DFT results

## Cu2SiSe3 (Cmc21)
HSE06 with spin–orbit coupling results
undoped carriers of each sign (900 K): 3.5e+15 per cm³

## RuAsP (Pmn21)
r2SCAN with spin–orbit coupling results
remark: The undoped crystal's own electrons and holes change the coefficient by 10 μV/K or more up to 10¹⁸ per cm³ at 600 K and up to 10¹⁹ at 900 K, and the second set's often at heavier doping and lower temperature too. Those values hang on the gap, and on giving electrons and holes the same relaxation time. r2SCAN usually makes a gap too narrow. HSE06 gives these bands a gap of 0.98 eV
undoped carriers of each sign (300 K): 3.1e+14 per cm³
undoped carriers of each sign (600 K): 3.8e+17 per cm³
undoped carriers of each sign (900 K): 6.5e+18 per cm³

## AuO (C2/c)
r2SCAN with spin–orbit coupling results
remark: The undoped crystal's own electrons and holes change the coefficient by 10 μV/K or more up to 10²⁰ per cm³ at 300 K, up to 10²¹ at 600 K and up to 10²¹ at 900 K, and the second set's often at heavier doping and lower temperature too. Those values, of which some even have their sign reversed, hang on the overlap, and on giving electrons and holes the same relaxation time. r2SCAN can close a real gap. HSE06 gives these bands a gap of 0.08 eV
undoped carriers of each sign (300 K): 4.4e+20 per cm³
undoped carriers of each sign (600 K): 5.8e+20 per cm³
undoped carriers of each sign (900 K): 7.6e+20 per cm³

## In2AlSb3 (I-4m2)
HSE06 with spin–orbit coupling results
undoped carriers of each sign (600 K): 4.4e+15 per cm³
undoped carriers of each sign (900 K): 1.1e+17 per cm³

## SmMgTl (P-62m)
HSE06 results
undoped carriers of each sign (300 K): 1.6e+20 per cm³
undoped carriers of each sign (600 K): 2e+20 per cm³
undoped carriers of each sign (900 K): 2.6e+20 per cm³

## BiCuOSe (P4/nmm)
HSE06 with spin–orbit coupling results
undoped carriers of each sign (600 K): 7.3e+16 per cm³
undoped carriers of each sign (900 K): 1.6e+18 per cm³

## HfS2 (Fd-3m)
r2SCAN with spin–orbit coupling results
remark: The undoped crystal's own electrons and holes change the coefficient by 10 μV/K or more up to 10¹⁸ per cm³ at 900 K, and the second set's often at heavier doping and lower temperature too. Those values hang on the gap, and on giving electrons and holes the same relaxation time. r2SCAN usually makes a gap too narrow. HSE06 gives these bands a gap of 1.37 eV
undoped carriers of each sign (600 K): 1.2e+16 per cm³
undoped carriers of each sign (900 K): 4.4e+17 per cm³

## Ga3PTe3 (Cm)
HSE06 with spin–orbit coupling results
undoped carriers of each sign (300 K): 2.7e+15 per cm³
undoped carriers of each sign (600 K): 4.7e+17 per cm³
undoped carriers of each sign (900 K): 4.1e+18 per cm³